[r²SCAN+rVV10] Ba₂MgZn₃Bi₄ (No. 21): formation enthalpy = -0.53 eV/atom
[PBEsol] Al₂Ir (No. 123): formation enthalpy = -0.64 eV/atom
[rev-vdW-DF2] MgGa₂ (No. 194): formation enthalpy = -0.13 eV/atom [expt.: MgGa2 (phase not stated): formation enthalpy = -34.2 kJ/mol, or -0.11815 eV/atom (referred to solid Mg and solid Ga)]
[PET-OMAD-S (machine-learned potential)] Ga2Al2N2AsP (P2): formation enthalpy = -0.46 eV/atom
[r2SCAN] VOs2Be (Fm-3m): formation enthalpy = -0.31 eV/atom
[r²SCAN+rVV10] KBi (No. 14): formation enthalpy = -0.48 eV/atom
[r²SCAN+rVV10] OsTa₃Se₂ (No. 99): formation enthalpy = -0.43 eV/atom
[r2SCAN] HfFeH3 (Cmcm): formation enthalpy = -0.32 eV/atom
[PBE] Ca₆LaCu₃ (No. 186): formation enthalpy = -0.06 eV/atom
[PBE] MnFeCoRh (No. 216): formation enthalpy = -0.04 eV/atom
[r²SCAN+rVV10] CaMgGaN (No. 59): formation enthalpy = -0.71 eV/atom
[PET-OMat-S (machine-learned potential)] L12 Pt₃Zn (No. 221): formation enthalpy = -0.33 eV/atom